DFT results

| Formula | Space group | Method | Remark | Result |
|---|---|---|---|---|
| GaS₂ | P-1, no. 2 | HSE06+D3 | - | unit cell volume 139.7 Å³; number of formula units Z 2 |
| LuMnNiGe₂ | I-4m2, no. 119 | HSE06 | doubtful | cell volume 168.1 Å³; number of formula units Z 2 |
| SrGeN2 | P21/c | r2SCAN | - | volume of the unit cell (16 atoms) 243.2 Å³ |
| CdZnSi₂P₄ | I-4, no. 82 | SCAN+rVV10 | - | cell volume V 316.6 Å³; number of formula units Z 2; volume per atom 19.79 Å³ |
| TiO₂ | P4₂/nmc, no. 137 | PBE | - | cell volume V 61.22 Å³; number of formula units Z 2 |
| CoIr₂Ga₄ | R-3m, no. 166 | r2SCAN | - | volume of the conventional unit cell (hexagonal axes, Z = 3) 308.3 Å³ |
| alpha-O | C2/m, no. 12 | HSE06+D3 | - | unit cell volume (4 atoms) 75.44 Å³; volume per atom 18.86 Å³ |
| K3TeCl | P21/m | r²SCAN+rVV10 | - | unit-cell volume (10 atoms) 388.7 Å³ |
| HfCo6Ge4Si2 | P-6m2 | PET-OMat-S (machine-learned potential) | - | unit cell volume 166.1 Å³; number of atoms in the cell 13; volume per atom 12.78 Å³ |
| B20 PtAl | - | SCAN | - | unit cell volume (8 atoms) 112.9 Å³; volume per atom 14.11 Å³ |
| ZrTi₂Ge | Cmcm, no. 63 | r2SCAN | - | unit cell volume 290.7 Å³; number of atoms in the cell 16 |
| Sc₂AlN₃ | R3, no. 146 | SevenNet-l3i5 (machine-learned potential) | - | unit cell volume (hexagonal axes, Z = 6) 456.1 Å³ |
| Sc₄TiMnPt₆ | P-3m1, no. 164 | PBEsol | - | cell volume V (12 atoms) 200.7 Å³; volume per atom 16.73 Å³ |
| IrSiP | Pmn21 | r2SCAN | - | volume of the unit cell (Z = 2) 91.02 Å³ |
| ZrSeH2 | R3m | PBEsol | - | unit-cell volume (hexagonal axes, 12 atoms) 143.2 Å³ |
| Hf₂CrN | Immm, no. 71 | r2SCAN | doubtful: the run may have ended in a false, metastable or unconverged electronic or spin state | volume of the conventional unit cell (Z = 2) 121.5 Å³ |
| Pb₂HfZrO₆ | I4mm, no. 107 | r2SCAN | - | unit cell volume 287.7 Å³; number of formula units Z 2 |
| Tl₃(B₁₂H₁₂)Cl | R-3m, no. 166 | r2SCAN | - | volume of the conventional unit cell (hexagonal axes, 84 atoms) 955.1 Å³ |
| WC2 | R-3m | HSE06 | - | volume of the conventional unit cell (hexagonal axes, Z = 3) 75.66 Å³ |
| L12 PtCu₃ | - | PBEsol | - | unit cell volume (Z = 1) 49.43 Å³ |
| Li₄(HF₂)F₃ | P-6m2, no. 187 | PBE | - | volume of the conventional unit cell (10 atoms) 84.90 Å³ |
| Zr₂CoP | P2₁/m, no. 11 | PBE | - | cell volume (Z = 2) 133.6 Å³ |
| GaMoSbSe₅ | P3, no. 143 | r²SCAN+rVV10 | - | unit cell volume (32 atoms) 780.5 Å³ |
| La₄BiAs₂Te | P2/m, no. 10 | r2SCAN | - | cell volume V 260.1 Å³; number of formula units Z 1 |
| TlAg3Te2 | C2/m | r²SCAN+rVV10 | - | cell volume (24 atoms) 631.7 Å³ |
| Zn₂InAs₂ | P-3m1, no. 164 | r2SCAN | - | unit-cell volume 103.8 Å³; number of formula units Z 1 |
| MnSiO₃ | P2₁/c, no. 14 | PBE+D3 | D3 may have made this false | volume of the unit cell 464.4 Å³; number of formula units Z 8; volume per atom 11.61 Å³ |
| Al2GaP3 | P3m1 | r²SCAN+D3(BJ) | - | cell volume (6 atoms) 120.9 Å³; volume per atom 20.15 Å³ |
| SnSi₂ | Imm2, no. 44 | PBE | - | volume of the conventional unit cell (12 atoms) 301.4 Å³ |
| Mg₃₀TiVO₃₂ | P4/mmm, no. 123 | r²SCAN+U | - | volume of the conventional unit cell (64 atoms) 601.0 Å³ |
| Sr2ZnGa4Al3 | P-4m2 | r2SCAN | - | conventional cell volume 209.5 Å³; number of formula units Z 1 |
| K₂PbI₄ | Imma, no. 74 | PET-OMat-S (machine-learned potential) | - | volume of the unit cell (28 atoms) 1258 Å³; volume per atom 44.91 Å³ |